At the DFT (r2SCAN) level, Sr4Ca3Mg (P4/mmm) shows a states at the Fermi level per eV per atom of its element (Sr 4d) of 1.19 and a states at the Fermi level per eV per atom of its element (Ca 3d) of 0.67.

According to DFT (r2SCAN), CaPtZnGa2 (Imm2) has a colour CIELAB (L*) of 86, a colour CIELAB (a*) of -3, a colour CIELAB (b*) of 7 and a colour CIELAB (C*) of 8.

According to DFT (PBEsol), YVB4 (Pbam) has a plasma energy of 1.8 eV, a root mean square Fermi speed of 0.27 ×10⁶ m/s, a coupling weighted logarithmic mean phonon energy of 43 meV, a coupling weighted root mean square phonon energy of 54 meV, a lambda times mean square phonon energy of 380 meV² and a phonon energy below which half of lambda lies of 43 meV.

According to DFT (r2SCAN), Cu4Au3Ga2 (C2/m) has a unscreened plasma energy of free electrons of 7.19 eV, a least unscreened plasma energy over polarisations of 6.74 eV, a lowest plasmon of 12.67 eV, a plasmonic quality −ε1/ε2 at 633 nm of 1.3, a sunlight absorbed by an opaque piece of 25 % and a daylight through a 10 nm film of 36 %.

According to DFT (r2SCAN), YCoB2 (Pnma) has a field gradient Vzz (Y) of -4.77 ×10²¹ V/m², a field gradient's asymmetry (Y) of 0.81, a field gradient Vzz (Co) of -3.84 ×10²¹ V/m², a field gradient's asymmetry (Co) of 0.96, a quadrupole coupling size (Co) of 39.0 MHz and a highest NQR line (Co) of 7.52 MHz.

At the DFT (PBEsol) level, Sr5Rh14B10 (Fmmm) shows an electron phonon coupling lambda of 0.16, a three lowest branches share of lambda of 4 %, a superconducting temperature of 0.00 K, a superconducting temperature anisotropic of 0.00 K, a Sommerfeld coefficient with phonon enhancement of 15 mJ/(K² mol of formula units) and a states of both spins at Fermi level of 0.19 per eV per atom.

At the DFT (r2SCAN) level, BaSr2NiS4 (C2/c) (remark: not the ground state) shows a volume of 26.2 Å³/atom.

According to DFT (r2SCAN), Fe2AlB2 (P4/mbm) has a field gradient Vzz (B) of -0.31 ×10²¹ V/m², a field gradient's asymmetry (B) of 0.83, a quadrupole coupling size (B) of 0.305 MHz and a highest NQR line (B) of 0.169 MHz.

At the r²SCAN+SOC level, hole transport in tetragonal double perovskite barium holmium tantalate shows a highest power factor over relaxation time (300 K) of 37 ×10¹⁰ W/(m K² s), a highest power factor over relaxation time (600 K) of 63 ×10¹⁰ W/(m K² s) and a highest power factor over relaxation time (900 K) of 75 ×10¹⁰ W/(m K² s).

According to AM05, GaSnBi2 (Fm-3m) has an energy of formation of 0.08 eV/atom.

According to DFT (r2SCAN), diaspore-type gallium oxide hydroxide has an energy above hull of 0.0 meV/atom, a cohesive energy of 4.44 eV/atom and a density of 5.20 g/cm³. In the lab, it shows a density of 5.23 g/cm³ (orthorhombic, 298 K).

At the DFT (r2SCAN) level, the (010) facet of PtSiSb (Pbca) shows a surface energy of 1.30 J/m2.

At the r²SCAN+U level, Ce2NCl3 (Ibam) shows a nearest neighbours (Ce–N) of 2.33 Å and a nearest neighbours (Ce–Cl) of 2.87 Å.

At the DFT (r2SCAN) level, Engel's salt (KMgH9C2O10) shows an electron mass (at 36° from a) of 0.58 m_e, an electron mass (at 45° from the normal to the bc plane) of 0.59 m_e and an electron mass (at 29° from the normal to the ab plane) of 0.62 m_e.

At the r²SCAN+U level, BaMn2O4 (P21/m) (at 300 K) shows a cubic forces at classical thermal displacements percent of harmonic of 16, a four phonon percent of heat carrying phonons scattering of 10 and a tunnelling percent of conductivity of 8.

At the r²SCAN+rVV10 level, Tl3IBr2 (Immm) shows a mean electron mass of 0.33 m_e.

At the r²SCAN and HSE06 level, BaPdIrO6 (P312) (remark: signs depend on the cell's orientation) shows a piezoelectric strain coefficient (d14) of -6.2 pC/N and a piezoelectric strain coefficient (d22) of -3.2 pC/N.

At the hybrid DFT (HSE06) level, vanadyl arsenate (Cc) shows a calculated least direct gap of 3.70 eV and a calculated band gap with spin-orbit coupling of 3.66 eV.

At the WC level, the point defect K_Bi in rhombohedral bismuth iron oxide (1 in every 8 substituted) shows a net spin moment of the cell of 1.999 μB and a largest spin moment on one atom of 3.556 μB.

According to DFT (PBEsol), CaSF6 (C2) (remark: without LO-TO splitting) has a top optical phonon of 813 cm-1.

According to hybrid DFT (HSE06), Sr2TeSe (P4/mmm) has a calculated least direct gap of 2.66 eV, a calculated band gap with spin-orbit coupling of 2.41 eV and a calculated least direct gap with spin-orbit coupling of 2.41 eV.

At the DFT (r2SCAN) level, CaAu3Sn2 (C2/m) shows a unscreened plasma energy of free electrons of 4.50 eV, a least unscreened plasma energy over polarisations of 3.64 eV, a lowest plasmon of 11.77 eV, a plasmonic quality −ε1/ε2 at 633 nm of 0.39, a sunlight absorbed by an opaque piece of 35 % and a daylight through a 10 nm film of 21 %.

At the r²SCAN+rVV10 with HSE06 band edges level, the point defect Cl_O in C19H13BrO3S (P-1) (2i site at (0.25, 0.84, 0.4)) shows a transition level above valence band (+1/0) of 0.53 eV, a transition level below conduction band (+1/0) of 2.99 eV, a transition level above valence band (0/-1) of 1.54 eV and a transition level below conduction band (0/-1) of 1.98 eV.

At the DFT (PBEsol) level, HfMnRhRu (P-42m) shows an energy of formation of -0.42 eV/atom.